At the r2SCAN+rVV10 level, Zn2SnSiN4 (space group Pmn21) shows a conventional cell volume of 186.4 Å³ and a number of formula units Z of 2. At the HSE level, V (space group Pm-3n, no. 223) shows a conventional cell volume (8 atoms) of 106.2 Å³. According to GGA-PBE, CaCu2AlSe4 (space group I-42m, no. 121) has a conventional cell volume (Z = 2) of 383.4 Å³. At the PET-OMat-S (machine-learned potential) level, Sc3PdAg2 (space group P4/mmm) shows a conventional cell volume of 117.8 Å³, a number of formula units Z of 1 and a volume per atom of 19.63 Å³. According to r2SCAN+rVV10, TlYSe2 (space group R-3m, no. 166) has a conventional cell volume (hexagonal axes, Z = 3) of 343.6 Å³ and a volume per atom of 28.63 Å³. At the PET-OMat-S (machine-learned potential) level, ZrNiGe2Si2 (space group C2, no. 5) shows a conventional cell volume of 191.4 Å³ and a number of formula units Z of 2. At the PET-MAD-S 1.6 (machine-learned potential) level, Ca2BiSb2 (space group Immm, no. 71) shows a conventional cell volume of 305.0 Å³ and a number of formula units Z of 2. According to r2SCAN+U, LiWF4 (space group Cmmm, no. 65) has a conventional cell volume of 145.2 Å³, a number of atoms in the cell of 12 and a volume per atom of 12.10 Å³. At the PET-OMat-S (machine-learned potential) level, HfMnRuRh (space group F-43m, no. 216) shows a conventional cell volume of 248.0 Å³ and a number of atoms in the cell of 16. According to r2SCAN+U, LaYFeVO6 (space group P21, no. 4) has a conventional cell volume of 235.6 Å³ and a number of formula units Z of 2. At the GGA-PBEsol level, β-MoB2 shows a conventional cell volume (hexagonal axes) of 162.4 Å³ and a number of atoms in the cell of 18. At the r2SCAN+rVV10 level, Rb4Cu3Cl10 (space group I4/mmm, no. 139) shows a conventional cell volume of 816.0 Å³, a number of formula units Z of 2 and a volume per atom of 24.00 Å³.